DFT results

We ran r2SCAN on Sc₃Te₂S₂ (space group C2/m) and found that its conventional cell volume (14 atoms) is 333.8 Å³.
When Mo₂H (space group C2/m) is calculated with PBEsol, the conventional cell volume is 65.91 Å³, the number of formula units Z is 2 and the volume per atom is 10.98 Å³.
When Ni₃IrLu₂ (space group R3̄m) is calculated with PBEsol, the conventional cell volume (hexagonal axes, Z = 3) is 267.0 Å³.
When BiO₂H₂F (space group P2₁/m) is calculated with r2SCAN+D4, the conventional cell volume (Z = 2) is 127.9 Å³.
When AgLuOS (space group Cmme) is calculated with PBEsol, the conventional cell volume (Z = 4) is 265.1 Å³.
When Cd₅Pt₅Sr₂ (space group Amm2) is calculated with PBEsol, the conventional cell volume (Z = 2) is 492.5 Å³.
When Pb₃PtSeTe₃ (space group R3m) is calculated with SevenNet-l3i5 (machine-learned potential) (remark: doubtful: it relaxed to a cell whose proportions differ from the given one's by over 8%), the conventional cell volume (hexagonal axes) is 712.2 Å³ and the number of formula units Z is 3.
When TiW5Cu2 (space group P-4m2) is calculated with EAM (force field), the conventional cell volume (Z = 1) is 126.5 Å³ and the volume per atom is 15.81 Å³.